DFT results

r²SCAN run on Cu2Al3 [P-3m1] finished: isochoric heat capacity (50 K) = 21.0 J/(mol K), isochoric heat capacity (100 K) = 61.0 J/(mol K), isochoric heat capacity (200 K) = 100.0 J/(mol K), isochoric heat capacity (298 K) = 112.5 J/(mol K), isochoric heat capacity (600 K) = 121.5 J/(mol K), isochoric heat capacity (1000 K) = 123.5 J/(mol K)
r2SCAN+rVV10 run on amorphous PbO-doped TeO2 (10 mol% PbO) (remark: a learned potential made the glass) finished: vibrational entropy at 300 K = 3.05 k_B per atom, zero-point energy = 59.2 meV/atom
r²SCAN run on Ir2Te3 [Pbcn] finished: energy above hull = 48 meV/atom, cohesive energy = 4.47 eV/atom, states at Fermi level = 0.07 per eV per atom, unenhanced Sommerfeld coefficient = 0.80 mJ/(mol K²), density = 11.33 g/cm³, formation energy with spin-orbit coupling = -0.237 eV/atom
r2SCAN+U+rVV10 run on Cu5RhBr12 [C2/m] finished: energy above hull = 15 meV/atom, states at Fermi level = 0.21 per eV per atom, unenhanced Sommerfeld coefficient = 8.8 mJ/(mol K²), density = 5.23 g/cm³